DFT results

Sr2PbS3 (space group Immm)
functional: DFT-r2SCAN
cell volume V (Z = 2): 327.8 Å³